{"formula": "CuRhCa₄", "sg": "C2/c, #15", "xc": "r2SCAN", "elastic shear modulus [GPa]": 13.8, "Young's modulus (Y) [GPa]": 36.1, "lateral contraction ratio ν": 0.31, "ρ [g cm⁻³]": 3.22, "bulk modulus [GPa]": 31.4, "universal elastic anisotropy index": 1.5}
{"formula": "Sc₂LaSi₄", "sg": "Immm, #71", "xc": "r2SCAN", "elastic shear modulus [GPa]": 61.1, "Young's modulus (Y) [GPa]": 152, "lateral contraction ratio ν": 0.24, "ρ [g cm⁻³]": 4.12, "bulk modulus [GPa]": 98.1, "universal elastic anisotropy index": 0.54}
{"formula": "GaPd₈Si₂", "sg": "C2/m, #12", "xc": "r2SCAN", "elastic shear modulus [GPa]": 40.2, "Young's modulus (Y) [GPa]": 112, "lateral contraction ratio ν": 0.39, "ρ [g cm⁻³]": 10.1, "bulk modulus [GPa]": 163, "universal elastic anisotropy index": 1.3}
{"formula": "thiospinel Sc₂MnS₄", "xc": "r2SCAN", "elastic shear modulus [GPa]": 29.6, "Young's modulus (Y) [GPa]": 78.6, "lateral contraction ratio ν": 0.33, "ρ [g cm⁻³]": 3.04, "bulk modulus [GPa]": 76.4, "universal elastic anisotropy index": 0.47, "experiment": "density 3.03 g/cm³ (spinel)"}
{"formula": "Ni₃La₄O₁₂", "sg": "C2/m, #12", "xc": "r2SCAN", "elastic shear modulus [GPa]": 63, "Young's modulus (Y) [GPa]": 166}
{"formula": "Ag₄RhCa₅", "sg": "P4/mmm, #123", "xc": "r2SCAN", "elastic shear modulus [GPa]": 19.6, "Young's modulus (Y) [GPa]": 51.3, "lateral contraction ratio ν": 0.31, "ρ [g cm⁻³]": 5.13, "bulk modulus [GPa]": 45.2, "universal elastic anisotropy index": 0.26}
{"formula": "CuPtNb", "sg": "P6̄m2, #187", "xc": "r2SCAN", "elastic shear modulus [GPa]": 75.8, "Young's modulus (Y) [GPa]": 204, "lateral contraction ratio ν": 0.35, "ρ [g cm⁻³]": 13.1, "bulk modulus [GPa]": 224, "universal elastic anisotropy index": 1.1}
{"formula": "L12 TiZn3", "sg": "Pm-3m", "xc": "r2SCAN", "elastic shear modulus [GPa]": 45, "Young's modulus (Y) [GPa]": 119}
{"formula": "Ag2ScF5", "sg": "Pnma", "xc": "r2SCAN", "elastic shear modulus [GPa]": 18.5, "Young's modulus (Y) [GPa]": 51.2, "lateral contraction ratio ν": 0.38, "ρ [g cm⁻³]": 5.68, "bulk modulus [GPa]": 69.3, "universal elastic anisotropy index": 0.53}
{"formula": "Al₃RuY₁₀", "sg": "P6₃/mmc, #194", "xc": "r2SCAN", "elastic shear modulus [GPa]": 25.7, "Young's modulus (Y) [GPa]": 66.5, "lateral contraction ratio ν": 0.30, "ρ [g cm⁻³]": 4.62, "bulk modulus [GPa]": 54.0, "universal elastic anisotropy index": 0.33}
{"formula": "KHC₄O₄Cl₂", "sg": "P1, #1", "xc": "r2SCAN", "elastic shear modulus [GPa]": 8.2, "Young's modulus (Y) [GPa]": 21.6, "lateral contraction ratio ν": 0.32, "ρ [g cm⁻³]": 2.11, "bulk modulus [GPa]": 18.6, "universal elastic anisotropy index": 3.7}
{"formula": "Pt₂MgSc₃", "sg": "Pmc2₁, #26", "xc": "r2SCAN", "elastic shear modulus [GPa]": 21.3, "Young's modulus (Y) [GPa]": 59.3, "lateral contraction ratio ν": 0.39, "ρ [g cm⁻³]": 7.59, "bulk modulus [GPa]": 87.1, "universal elastic anisotropy index": 1.8}